DFT results

DFT (r2SCAN) predicts that Ta5Mn4Ni (P4/mmm) has a volume of 14.2 Å³/atom.
r2SCAN+SOC gives Ru2AuAl3 (Cmmm) a volume of 13.9 Å³/atom.